strained cells' levels (r²SCAN, without spin-orbit coupling) predicts that TaCu3Po4 in #215 (temperature: 900, bands: hse06, carriers: electrons, doping: 19) has an electrons' deformation potential of 2.0 eV.
r2SCAN meta-GGA predicts that Ba3Ag3Al8 in #71 has an absorption of a small sphere in water (400 to 700 nm) of 14 μm²/μm³ and an absorption of a small sphere in water (700 to 1350 nm) of 6.0 μm²/μm³.
vdW-DF2 predicts that CoNiGe2Si2 in #160 (under biaxial strain of +3% in the (0001) plane) has a calculated band gap of 0.00 eV.
r²SCAN+rVV10 gives Y3SbAs2 in #71 a volume of 26.1 Å³/atom.
r2SCAN meta-GGA gives Ti3Se2S2 in #12 (remark: the magnetic order is undecided) a largest atomic moment of 0.67 μB, a magnetisation of 0.06 T and a size of the spin polarisation at Fermi level of 35 %.
r²SCAN + spin-orbit coupling gives Ni2Pd6Ag in #187 an orbital moments (spins along c, Ni) of 0.061 μB and an orbital moments (spins along a, Ni) of 0.069 μB.
DFT (PBE) predicts that Ag5SbS4 in Cmc21 has a formation energy of -0.10 eV/atom.
r2SCAN meta-GGA gives ordered Ga0.5Al1.5O3 in #2 (calculated at 600 K) a cubic forces at classical thermal displacements percent of harmonic of 18, a four phonon percent of heat carrying phonons scattering of 6 and a tunnelling percent of conductivity of 10.
AM05 predicts that BaBiSe2F in #129 (remark: doubtful) has a hole mass (harmonic mean over directions) of 1.671 m_e.
r2SCAN meta-GGA gives Ra2EuSbO6 in #225 a calculated least direct gap of 0.47 eV.
r²SCAN+rVV10 predicts that ordered InSb0.5P0.5 in #122 has a vibrational free energy (50 K) of 29 meV/atom, a vibrational free energy (100 K) of 23 meV/atom, a vibrational free energy (200 K) of 0.0 meV/atom, a vibrational free energy (298 K) of -34 meV/atom, a vibrational free energy (600 K) of -182 meV/atom and a vibrational free energy (1000 K) of -436 meV/atom.
r2SCAN meta-GGA gives La3Zn11 in #71 a shear modulus of 31.6 GPa, a Young's modulus of 82.6 GPa, a Poisson ratio of 0.31, a density of 6.99 g/cm³, a hydrostatic bulk modulus of 70.8 GPa and a universal anisotropy index of 0.89.
r²SCAN+rVV10 predicts that In3Te2Se in #139 has a highest phonon frequency of 136 cm-1, a mean phonon frequency of 85 cm-1, a Debye temperature of the mean phonon frequency of 164 K, a widest phonon gap of 0 cm-1, a zero point energy of 15.9 meV/atom and an isochoric specific heat at 298 K of 0.217 J/(g K).
r2SCAN meta-GGA predicts that hexagonal C40 titanium disilicide (calculated at 300 K) (remark: metallic, and in good metals electrons carry most of the heat; the lattice part leaves out scattering by electrons, so may be too high) has an electronic thermal conductivity by Wiedemann Franz at 300 K of 54 W/(m K), a lattice thermal conductivity (a) of 21 W/(m K), a lattice thermal conductivity (b) of 21 W/(m K) and a lattice thermal conductivity (c) of 24 W/(m K). Measurements on TiSi2 (orthorhombic, Fddd) find a thermal conductivity of 0.46 W/(cm K).
r²SCAN + spin-orbit coupling gives AlPO4 (aluminum phosphate) in #5 a valence spin splitting of 0.00 meV and a conduction spin splitting of 0.00 meV.
r²SCAN+rVV10 predicts that ordered W0.5Mo0.5Se1.25Te0.75 in #156 has a hole mass (harmonic mean over directions) of 1.156 m_e.